compound	space group	case	theory	result	experimental value
Ni3Zn2P	No. 166	-	r²SCAN	electric field gradient V_zz at Ni 4.84 ×10²¹ V/m²; η of the EFG at Ni 0.48; magnitude of e²qQ/h at the Ni site 19.0 MHz; maximum nickel nuclear quadrupole resonance (NQR) frequency 9.83 MHz; electric field gradient V_zz at Zn -5.12 ×10²¹ V/m²; η of the EFG at Zn 0.00	-
La6Ge3I5	C2/m	-	r2SCAN+rVV10	shear modulus 18.7 GPa; Young's modulus 46.8 GPa; Poisson's ratio 0.26; ρ_calc 5.52 g/cm3; bulk modulus −V(∂P/∂V) 30.9 GPa; A_U 1.3	-
strontium metaphosphate	No. 2	-	r²SCAN	electron effective mass m* 0.53 m₀	-
SrSnP	No. 129	n-type carriers	HSE06 with spin–orbit coupling	Seebeck coefficient at 900 K and a carrier concentration of 1e+20 cm⁻³ -7 μV/K	-
MoPd2	No. 139	lattice parameters set to TaPd2 values	GGA-PBEsol	near-Fermi-level density of states (DOS, window half-width ≈ 0.2 eV) 0.941 states/eV per atom; average Fermi velocity 1.902 10⁵ m/s; direction-averaged ω_p 2.584 eV; intraband plasma energy for polarisation parallel to the basal plane 2.391 eV; free-carrier plasma energy in the c direction 2.932 eV; ⟨ρλ⟩ (orientational average) 20.15 10⁻¹⁶ Ω m²	-
Ba2Pt(OH)8	No. 61	-	r2SCAN shifted to the HSE06 gap	static refractive index n(0) 1.79; clamped-ion dielectric permittivity ε(∞) 3.20; real refractive index (589 nm) 1.81; Δn(λ → ∞) 0.022; Δn at 589 nm 0.022; reciprocal dispersive power 43	-
MgCd2S3	Imm2	Tb on Cd's site, in the growth that favours it most	r2SCAN with HSE06 band edges	ΔH_f (E_F = E_VBM + E_g/2) 0.35 eV	-
NaCl-type dysprosium monosulfide	-	-	r²SCAN	colour parameter L* 92; a* value -5; color parameter b* 26; metric chroma C*_ab 26	-
Si(110) contacted by Pt2Si, with Hf segregated at the interface	-	-	r²SCAN	energy per unit interface area 0.14 J m-2	-
NaH2SeI	No. 51	-	r2SCAN+rVV10	H–Se nearest-neighbor distance 1.48 Å; H–I nearest-neighbor distance 2.79 Å; Na–Se nearest-neighbor distance 3.03 Å	-
barium ferrite	No. 194	-	r2SCAN+U	electron eff. mass (ab plane) 4.2 m₀; electron mass parallel to the c-axis 3.3 m₀	-
In5N2Sb3	No. 44	uniaxial [010] strain of +1.6%, laterally clamped	LDA	near-Fermi-level density of states (DOS, window half-width ≈ 0.2 eV) 0.263 states/eV per atom	-
Ti6CoAu	I4/mmm	-	r²SCAN	ΔH_f -0.14 eV/atom	-
NbMo7	P4/mmm	(103) surface	r²SCAN	surface energy 3.31 J m-2	-
BaNiCr2O8	No. 148	-	r2SCAN+U	opposite-spin valence band edge below the VBM 0.39 eV; energy separation between the spin-up and spin-down conduction band minima 0.03 eV	-
UBN	Cmcm	-	r²SCAN	shear modulus 145 GPa; Young's modulus 348 GPa; Poisson's ratio 0.20; ρ_calc 12.2 g/cm3; bulk modulus −V(∂P/∂V) 190 GPa; A_U 0.20	density = 12.39 g/cm³ (orthorhombic, X-ray density from lattice parameters, X-ray diffraction)